DFT results

Crystal & Symmetry & Case & Method & Remark & Result \\
\hline
Rb4K2Be2O5 & C2/m & - & r²SCAN & - & mh* (3° from c*) 9.9 mₑ; m*h,b 11 mₑ; hole effective mass at 3 degrees from the crystallographic a direction 15 mₑ \\
Sn4Se3SC4N4F4 & Pm, #6 & +1.5% biaxial strain in the (001) plane & r2SCAN+rVV10 & - & mean atomic volume 20.3 A^3/atom \\
Zr2Al2O7 glass & - & Ge replacing Al (Ge_Al) & HSE06 & this method missed its lab check; a learned potential made the glass & standard deviation over sites of the vertical charge transition level above the VBM, charge 0 to +1 0.38 eV; standard deviation over sites of the vertical charge transition level above the VBM, charge 0 to -1 0.21 eV; standard deviation over sites of the vertical charge transition level above the VBM, charge -1 to 0 0.44 eV \\
scandium(III) telluride (Sc2Te3) & Immm, #71 & - & r²SCAN & - & isotropic shear modulus μ (Hill approximation) 26.25 GPa; modulus of elasticity (Hill average) 63.70 GPa; Poisson's ratio (Voigt–Reuss–Hill average) 0.213; polycrystalline longitudinal elastic wave velocity vl 3.760 km/s; vt (polycrystal) 2.269 km/s \\
calcium gallate (CaGa2O4) & Pna21, #33 & Ca-on-Ga antisite defect (Ca_Ga), site 4a at 0.15 0.24 0.35 & r2SCAN with HSE06 band edges & - & (3+/2+) defect level above the top of the valence band 0.94 eV; (3+/2+) defect level below the bottom of the conduction band 3.94 eV; (0/-) defect level above the top of the valence band 1.82 eV; (0/-) defect level below the bottom of the conduction band 3.05 eV \\
NaY11Zr3TcO24 & P1, #1 & - & HSE06 & - & calculated energy band gap 2.36 eV \\
CrWF6(11-20) surface & R-3, #148 & terminated by F over F and F, from the bulk band edges & HSE06 & - & surface IP 6.14 eV \\
KLi2PS4 & I-42m, #121 & - & r²SCAN & - & enthalpy of formation -1.13 eV/atom \\